Calculated properties

Calculations on Ca2LaFe3O9 (P-3m1) with GGA-PBEsol yield a density of electronic states g(E) within roughly 0.4 eV on either side of the Fermi level of 0.324 states/eV per atom, a degree of spin polarisation around E_F of -53.40 % and a maximum local spin moment of 2.629 μ_B.
With r²SCAN, we obtain for a neutral Zr-on-Ti antisite (site 1 of 3) in Zr2Ti3NbN6 (Pm) (24-atom cell) a density of electronic states g(E) within roughly 0.4 eV on either side of the Fermi level of 0.361 states/eV per atom.
Calculations on TaNb2WTe8 (Imm2) with r²SCAN yield a density of electronic states g(E) within roughly 0.4 eV on either side of the Fermi level of 0.599 states/eV per atom.
With AM05, we obtain for TiHfSi (P31m, no. 157) a density of electronic states g(E) within roughly 0.4 eV on either side of the Fermi level of 0.664 states/eV per atom.
Calculations on pyrochlore Ru₂Lu₂O₇ with r2SCAN+rVV10 yield a density of electronic states g(E) within roughly 0.4 eV on either side of the Fermi level of 0.227 states/eV per atom, a degree of spin polarisation around E_F of -96.31 % and a maximum local spin moment of 1.356 μ_B.
Calculations on MoTiGe (Pnma, no. 62) (at p = 2.5 GPa) with OFR2 yield a density of electronic states g(E) within roughly 0.4 eV on either side of the Fermi level of 0.522 states/eV per atom.
Calculations on PdCu₂Ta (Pmmn, no. 59) with GGA-PBEsol yield a density of electronic states g(E) within roughly 0.4 eV on either side of the Fermi level of 0.482 states/eV per atom.
With rev-vdW-DF2, we obtain for NbSe₂ (P6₃/mmc, no. 194) (ε = +3% along [1-100], all other strain components zero) a density of electronic states g(E) within roughly 0.4 eV on either side of the Fermi level of 0.637 states/eV per atom, a total energy per atom referenced to zero strain of 7.844 meV/atom and a longitudinal stress in uniaxial tension (+) or compression (−) of 3.836 GPa.
Calculations on Sn₃Mg₃Se₄Te₂ (C2/m, no. 12) with GGA-PBEsol yield a density of electronic states g(E) within roughly 0.4 eV on either side of the Fermi level of 0.103 states/eV per atom.
Calculations on Mg2CoZn3 (R-3m) with BLYP yield a density of electronic states g(E) within roughly 0.4 eV on either side of the Fermi level of 0.463 states/eV per atom.
With SOGGA, we obtain for TaTiRuO₆ (P4₂nm, no. 102) a density of electronic states g(E) within roughly 0.4 eV on either side of the Fermi level of 0.324 states/eV per atom, a degree of spin polarisation around E_F of -46.92 % and a maximum local spin moment of 0.734 μ_B.
Calculations on a Zn atom occupying a Cu lattice site (Zn_Cu) in Al₃CuAgPt (Pmm2, no. 25) (on 1 of 4 sublattice sites) with HISS yield a density of electronic states g(E) within roughly 0.4 eV on either side of the Fermi level of 0.335 states/eV per atom.
With rVV10, we obtain for NbHfSeSTe₂ (P1, no. 1) (remark: doubtful: the average over energy may be far from the value at the Fermi level itself, and can even change the other way) a density of electronic states g(E) within roughly 0.4 eV on either side of the Fermi level of 0.522 states/eV per atom.
With DFT-LDA, we obtain for Mg2Sc2Co (I4/mmm) a density of electronic states g(E) within roughly 0.4 eV on either side of the Fermi level of 0.639 states/eV per atom, a degree of spin polarisation around E_F of -2.89 % and a maximum local spin moment of 0.789 μ_B.
With SCAN+rVV10, we obtain for Hf2RhAl3 (R-3m) a density of electronic states g(E) within roughly 0.4 eV on either side of the Fermi level of 0.703 states/eV per atom.
With r²SCAN, we obtain for CoPt2Ni9 (P4/mmm) (-0.8% uniaxial strain along [100]) a density of electronic states g(E) within roughly 0.4 eV on either side of the Fermi level of 1.106 states/eV per atom, a degree of spin polarisation around E_F of -71.52 %, a maximum local spin moment of 2.047 μ_B, a total energy per atom referenced to zero strain of 0.395 meV/atom and a longitudinal stress in uniaxial tension (+) or compression (−) of -1.345 GPa.
With DFT-LDA, we obtain for Mn₃B (Pnma, no. 62) (remark: doubtful) a density of electronic states g(E) within roughly 0.4 eV on either side of the Fermi level of 1.301 states/eV per atom, a degree of spin polarisation around E_F of 6.04 % and a maximum local spin moment of 2.550 μ_B.
Calculations on Sn₂AlAu₉ (P4/mmm, no. 123) with GGA-PBEsol yield a density of electronic states g(E) within roughly 0.4 eV on either side of the Fermi level of 0.343 states/eV per atom.
Calculations on Al₈Fe₄La (I4/mmm, no. 139) (-0.75% biaxial strain parallel to (001)) with r2SCAN+rVV10 yield a density of electronic states g(E) within roughly 0.4 eV on either side of the Fermi level of 0.511 states/eV per atom, a degree of spin polarisation around E_F of -41.38 % and a maximum local spin moment of 2.037 μ_B.
Calculations on ScZn2 (P6/mmm) with DFT-LDA yield a density of electronic states g(E) within roughly 0.4 eV on either side of the Fermi level of 0.716 states/eV per atom.
Calculations on Zr₂CN (P4/mmm, no. 123) (superlattice with a 1 + 1 repeat) with MS2 yield a density of electronic states g(E) within roughly 0.4 eV on either side of the Fermi level of 0.243 states/eV per atom.
With r2SCAN+SOC, we obtain for a neutral Ga antisite on the Au site (Ga_Au) in SnGaAuZr (Pmmm, no. 47) (periodic cell with 32 atoms) a density of electronic states g(E) within roughly 0.4 eV on either side of the Fermi level of 0.396 states/eV per atom.
With SOGGA, we obtain for a Cu atom occupying a Fe lattice site (Cu_Fe) (site 3 of 3) in Ni₁₁CoFe₄ (P4/mmm, no. 123) (doped with 25% copper) a density of electronic states g(E) within roughly 0.4 eV on either side of the Fermi level of 0.908 states/eV per atom, a degree of spin polarisation around E_F of -56.90 %, a net spin magnetic moment per cell of 16.61 μ_B and a maximum local spin moment of 2.815 μ_B.
Calculations on a neutral Pt interstitial (Ptᵢ) in ZnAu₂PtBa₆ (R3, no. 146) (periodic cell with 30 atoms) with r²SCAN yield a density of electronic states g(E) within roughly 0.4 eV on either side of the Fermi level of 0.707 states/eV per atom.
Calculations on a Zr atom occupying a Sr lattice site (Zr_Sr) in SnPt₂Sr₂ (P-1, no. 2) (on 1 of 12 sublattice sites) with GGA-PBEsol yield a density of electronic states g(E) within roughly 0.4 eV on either side of the Fermi level of 0.528 states/eV per atom.
With HSE, we obtain for a Pt atom occupying a Pd lattice site (Pt_Pd) (9-fold site) in Pd₃Te₂ (Cmcm, no. 63) (doped with 16.7% platinum) a density of electronic states g(E) within roughly 0.4 eV on either side of the Fermi level of 0.385 states/eV per atom.
With MS-B86bl, we obtain for WFe3Si2 (P4/mmm) a density of electronic states g(E) within roughly 0.4 eV on either side of the Fermi level of 0.452 states/eV per atom.
With GGA-PBEsol, we obtain for Cu₂Pd₈Fe (C2/m, no. 12) (+2% biaxial strain parallel to (001)) a density of electronic states g(E) within roughly 0.4 eV on either side of the Fermi level of 1.027 states/eV per atom, a degree of spin polarisation around E_F of -17.33 %, a maximum local spin moment of 3.370 μ_B, a total energy per atom referenced to zero strain of 9.519 meV/atom and a mean in-plane stress (negative in compression) of 5.263 GPa.
Calculations on V substituting for Mo (8-fold site) in Ti2Mo3 (R-3m) (1 in 21) with r2SCAN+rVV10 yield a density of electronic states g(E) within roughly 0.4 eV on either side of the Fermi level of 0.951 states/eV per atom, a degree of spin polarisation around E_F of -1.96 % and a maximum local spin moment of 1.619 μ_B.
Calculations on a neutral Ca vacancy in CaY2AlO (P4/mmm) (30-atom cell) with r²SCAN yield a density of electronic states g(E) within roughly 0.4 eV on either side of the Fermi level of 0.368 states/eV per atom.
With DFT-LDA, we obtain for V₃TaTe₈ (R-3m, no. 166) a density of electronic states g(E) within roughly 0.4 eV on either side of the Fermi level of 0.781 states/eV per atom, a degree of spin polarisation around E_F of 33.88 % and a maximum local spin moment of 1.182 μ_B.
With GAM, we obtain for LaCu2O4 (I41/a) a density of electronic states g(E) within roughly 0.4 eV on either side of the Fermi level of 0.402 states/eV per atom, a degree of spin polarisation around E_F of 10.64 % and a maximum local spin moment of 0.198 μ_B.